Computed values

## VNb$_{2}$C$_{2}$ in Immm
r2SCAN results
ρ: 7.142 g/cm^3
average nearest-neighbor distance: 2.101 angstrom
lattice parameter along the a axis: 3.034 angstrom
b-axis length: 4.476 angstrom
cell parameter along the c axis: 8.929 angstrom
V-site bond length averaged over the 4 nearest neighbours: 2.086 angstrom

## MnNpI$_{6}$ in P-31m
r²SCAN+U+rVV10 results
ρ: 5.38 g/cm^3
formation energy with SOC: -0.988 eV per atom